Calculated properties

Task: estimate the r2SCAN+rVV10 result for Al6Pb5 (#167).
Answer: volume of the conventional unit cell (hexagonal axes) 1761 Å³ and number of atoms in the cell 66

Task: estimate the r2SCAN+U result for Ba24Mn7SiO40 (#119).
Answer: unit cell volume (144 atoms) 2484 Å³

Q: What does r²SCAN give for PbO (#139)?
A: The unit cell volume (16 atoms) is 397.0 Å³.

Task: estimate the GGA-PBEsol result for Sn5Se3Te2 (#12).
Answer: unit-cell volume (20 atoms) 563.0 Å³